We ran r2SCAN on the titanium vanadium carbide Ti5VC5 (C2/m, #12) and found that its per-atom electron population of the occupied Ti(3d) states is 2.8, its DOS-weighted average of E − E_F over occupied Ti 3d states is -2.99 eV, its per-atom electron population of the occupied V(3d) states is 3.7, its DOS-weighted average of E − E_F over occupied V 3d states is -3.37 eV, its per-atom electron population of the occupied C(2p) states is 3.4 and its DOS-weighted average of E − E_F over occupied C 2p states is -3.63 eV.
We ran r²SCAN on a learned potential's paths on Ni diffusing interstitially in Heusler AlHfNi2 (path: the easiest) and found that its diffusion barrier is 0.01 eV.